DFT results

crystal & space group & case & theory & frequency of the lowest Γ-point optical mode (negative values denote imaginary frequencies) [1/cm] \\
\hline
pyrite-type zinc peroxide & - & ε_biax = +2% in the (001) plane & AM05 & 125.9 \\
TiOs2Pb & Fm-3m & - & r²SCAN & 159.2 \\